Compound, Symmetry, System, Method, "Ratio of coherences' conductivity κ_C to total lattice thermal conductivity at 300 K (Boltzmann equation, machine-learned force field) [%]", "Relative contribution of four-phonon processes to the scattering of heat-carrying modes at 300 K, from the Boltzmann transport equation with a machine-learned potential [%]", Phonon MFP at 50% of cumulative κ_L at 300 K from the Boltzmann transport equation with an MLIP [nm], "a-axis lattice thermal conductivity at 300 K (BTE, machine-learned potential) [W/mK]", "κ_ph,b (300 K, MLIP + BTE) [W/mK]", Lattice thermal conductivity κ_L in the c direction at 300 K from the phonon BTE with a machine learning interatomic potential [W/mK]
Cs2TlBiTe3, P213, temperature: 300, "Boltzmann equation in PET-MAD, on a structure that the potential relaxed and DFT didn't", 37.57, 13.2, 6.5, 0.25, 0.25, 0.25